{"compound": "La2Rh3PtAs4", "space_group": "P-4m2, no. 115", "method": "r²SCAN", "bulk modulus (K) [GPa]": 140}